Calculated properties

BaDy2MnO5 (Pnma, No. 62); r2SCAN+U; NN Mn–O separation: 2.02 Å; NN Dy–O separation: 2.28 Å; NN Ba–O separation: 2.75 Å
Mn3Zn2Ga(10-10) surface (P-3m1, No. 164); r2SCAN meta-GGA; surface energy: 1.46 J/m^2
ZrW2O8 (P213); r2SCAN+SOC; spin-splitting energy ΔE (VB): 2 meV; conduction-band spin splitting: 22 meV
AgCrS2 (R3m, No. 160); r2SCAN and PBEsol+U; elastic stiffness C11: 130 GPa; elastic stiffness C12: 47.2 GPa; elastic stiffness C13: 60.4 GPa; elastic stiffness C33: 178 GPa; elastic stiffness C44: 21.2 GPa; elastic stiffness C14: -2.8 GPa
Ti3Ga4 (Immm, No. 71); r2SCAN meta-GGA; electronic density of states near the Fermi level (within about 0.2 eV): 0.474 states/eV per atom
PtAu4In (P-6m2, No. 187); r2SCAN meta-GGA; computed VBM–CBM gap: 0.00 eV
Mn2As (Pnma, No. 62); r2SCAN meta-GGA; magnetisation μ_0M: 0.24 T; spin polarization P at the Fermi energy: 44 %
ZnGaAsO (Pca2_1, No. 29); AK13; computed minimum vertical band gap: 1.351 eV